| crystal | space group | functional | result |
|---|---|---|---|
| Ba3Ag4Sn2 | C2/m | r2SCAN | unscreened Drude plasma energy 2.20 eV; lowest principal unscreened plasma frequency 0.82 eV; lowest bulk plasmon energy 8.43 eV; plasmonic figure of merit −ε′/ε″ at 633 nm 0.65; total solar absorptance of an opaque surface 45 %; visible transmittance T_vis at a film thickness of 10 nm 49 % |
| SrMgAg2Ge | Imm2 | r2SCAN | unscreened Drude plasma energy 4.45 eV; lowest principal unscreened plasma frequency 3.12 eV; lowest bulk plasmon energy 9.44 eV; plasmonic figure of merit −ε′/ε″ at 633 nm 0.05; total solar absorptance of an opaque surface 45 %; visible transmittance T_vis at a film thickness of 10 nm 30 % |
| Y2Pd2Sn | Immm | r2SCAN | unscreened Drude plasma energy 3.17 eV; lowest principal unscreened plasma frequency 2.19 eV; lowest bulk plasmon energy 12.94 eV; plasmonic figure of merit −ε′/ε″ at 633 nm 0.32; total solar absorptance of an opaque surface 46 %; visible transmittance T_vis at a film thickness of 10 nm 34 % |
| Pd4PtIn | Cmmm | r2SCAN | unscreened Drude plasma energy 4.74 eV; lowest principal unscreened plasma frequency 4.18 eV; lowest bulk plasmon energy 21.72 eV; plasmonic figure of merit −ε′/ε″ at 633 nm 0.62; total solar absorptance of an opaque surface 32 %; visible transmittance T_vis at a film thickness of 10 nm 25 % |
| HfZr2Sn | P4/mmm | r2SCAN | unscreened Drude plasma energy 3.86 eV; lowest bulk plasmon energy 16.71 eV; plasmonic figure of merit −ε′/ε″ at 633 nm 0.30; total solar absorptance of an opaque surface 40 %; visible transmittance T_vis at a film thickness of 10 nm 29 %; hyperbolic window width 0.00 eV |
| ThCr2Si2-type SrCo2Si2 | I4/mmm | r2SCAN | unscreened Drude plasma energy 3.69 eV; lowest principal unscreened plasma frequency 3.35 eV; lowest bulk plasmon energy 15.49 eV; total solar absorptance of an opaque surface 51 %; visible transmittance T_vis at a film thickness of 10 nm 34 %; hyperbolic window width 0.00 eV |
| Hf3SbS8 | R-3m | r2SCAN+rVV10 | unscreened Drude plasma energy 2.00 eV; lowest principal unscreened plasma frequency 0.38 eV; lowest bulk plasmon energy 0.75 eV; interband threshold energy E_ib 1.24 eV; energy width of the transparent range above the plasmon 0.49 eV; total solar absorptance of an opaque surface 73 % |
| UAl3C3 | P63/mmc | r2SCAN | unscreened Drude plasma energy 2.30 eV; lowest principal unscreened plasma frequency 0.17 eV; lowest bulk plasmon energy 17.95 eV; total solar absorptance of an opaque surface 65 %; visible transmittance T_vis at a film thickness of 10 nm 41 %; hyperbolic window width 0.21 eV |
| Ti3Ir4In | P4/mmm | r2SCAN | unscreened Drude plasma energy 4.18 eV; lowest principal unscreened plasma frequency 2.82 eV; lowest bulk plasmon energy 13.11 eV; total solar absorptance of an opaque surface 43 %; visible transmittance T_vis at a film thickness of 10 nm 14 %; hyperbolic window width 0.00 eV |
| ScRu4Ga3 | Pmmm | r2SCAN | unscreened Drude plasma energy 4.80 eV; lowest principal unscreened plasma frequency 3.40 eV; lowest bulk plasmon energy 19.04 eV; total solar absorptance of an opaque surface 41 %; visible transmittance T_vis at a film thickness of 10 nm 39 %; hyperbolic window width 0.00 eV |
| Cu2As2Se5 | C2/m | r2SCAN+rVV10 | unscreened Drude plasma energy 1.98 eV; lowest principal unscreened plasma frequency 0.95 eV; lowest bulk plasmon energy 18.46 eV; total solar absorptance of an opaque surface 64 %; visible transmittance T_vis at a film thickness of 10 nm 51 %; hyperbolic window width 0.40 eV |
| Zn5GaAl2 | Immm | r2SCAN | unscreened Drude plasma energy 9.30 eV; lowest principal unscreened plasma frequency 8.12 eV; lowest bulk plasmon energy 13.35 eV; plasmonic figure of merit −ε′/ε″ at 633 nm 2.2; total solar absorptance of an opaque surface 11 %; visible transmittance T_vis at a film thickness of 10 nm 10 % |
| Ni4RuGa5 | P4/mmm | r2SCAN | unscreened Drude plasma energy 5.46 eV; lowest principal unscreened plasma frequency 3.94 eV; lowest bulk plasmon energy 19.15 eV; plasmonic figure of merit −ε′/ε″ at 633 nm 0.05; total solar absorptance of an opaque surface 41 %; visible transmittance T_vis at a film thickness of 10 nm 35 % |
| Mg5In6Sn | Immm | r2SCAN | unscreened Drude plasma energy 7.35 eV; lowest principal unscreened plasma frequency 6.61 eV; lowest bulk plasmon energy 11.65 eV; plasmonic figure of merit −ε′/ε″ at 633 nm 1.8; total solar absorptance of an opaque surface 14 %; visible transmittance T_vis at a film thickness of 10 nm 14 % |
| La2RuPt3Si4 | P-4m2 | r2SCAN | unscreened Drude plasma energy 3.68 eV; lowest principal unscreened plasma frequency 1.58 eV; lowest bulk plasmon energy 16.39 eV; total solar absorptance of an opaque surface 47 %; visible transmittance T_vis at a film thickness of 10 nm 29 %; hyperbolic window width 0.00 eV |
| Y3IrAl3Sn2 | P-62m | r2SCAN | unscreened Drude plasma energy 3.01 eV; lowest principal unscreened plasma frequency 2.93 eV; lowest bulk plasmon energy 14.58 eV; total solar absorptance of an opaque surface 53 %; visible transmittance T_vis at a film thickness of 10 nm 23 %; hyperbolic window width 0.00 eV |
| YAgAl2 | Cmcm | r2SCAN | unscreened Drude plasma energy 3.71 eV; lowest principal unscreened plasma frequency 3.45 eV; lowest bulk plasmon energy 13.94 eV; total solar absorptance of an opaque surface 44 %; visible transmittance T_vis at a film thickness of 10 nm 19 %; hyperbolic window width 0.00 eV |
| MgPt3Ga2 | P6/mmm | r2SCAN | unscreened Drude plasma energy 5.97 eV; lowest principal unscreened plasma frequency 3.46 eV; lowest bulk plasmon energy 13.30 eV; plasmonic figure of merit −ε′/ε″ at 633 nm 0.39; total solar absorptance of an opaque surface 35 % |
| Y4GeSbSe2 | P2/m | r2SCAN+rVV10 | unscreened Drude plasma energy 3.71 eV; lowest principal unscreened plasma frequency 3.63 eV; lowest bulk plasmon energy 0.98 eV; energy width of the transparent range above the plasmon 0.00 eV; total solar absorptance of an opaque surface 63 %; visible transmittance T_vis at a film thickness of 10 nm 43 % |
| KEuS2 | R-3m | r2SCAN+rVV10 | unscreened Drude plasma energy 1.27 eV; lowest principal unscreened plasma frequency 0.38 eV; lowest bulk plasmon energy 12.38 eV; total solar absorptance of an opaque surface 84 %; visible transmittance T_vis at a film thickness of 10 nm 86 %; hyperbolic window width 0.16 eV |
| Hf2Co3Ir | R-3m | r2SCAN | unscreened Drude plasma energy 2.78 eV; lowest principal unscreened plasma frequency 2.50 eV; lowest bulk plasmon energy 17.83 eV; total solar absorptance of an opaque surface 39 %; visible transmittance T_vis at a film thickness of 10 nm 16 %; hyperbolic window width 0.00 eV |
| Mg3PdAu | Cmcm | r2SCAN | unscreened Drude plasma energy 6.77 eV; lowest principal unscreened plasma frequency 5.65 eV; lowest bulk plasmon energy 8.28 eV; plasmonic figure of merit −ε′/ε″ at 633 nm 1.0; total solar absorptance of an opaque surface 22 %; visible transmittance T_vis at a film thickness of 10 nm 31 % |
| Nb6Mo5Ir | Immm | r2SCAN | unscreened Drude plasma energy 5.68 eV; lowest principal unscreened plasma frequency 5.52 eV; lowest bulk plasmon energy 11.63 eV; plasmonic figure of merit −ε′/ε″ at 633 nm 0.22; total solar absorptance of an opaque surface 34 %; visible transmittance T_vis at a film thickness of 10 nm 16 % |
| ScHf5N6 | C2/m | r2SCAN | unscreened Drude plasma energy 7.52 eV; lowest principal unscreened plasma frequency 7.06 eV; lowest bulk plasmon energy 3.20 eV; energy width of the transparent range above the plasmon 0.19 eV; plasmonic figure of merit −ε′/ε″ at 633 nm 10; total solar absorptance of an opaque surface 10 % |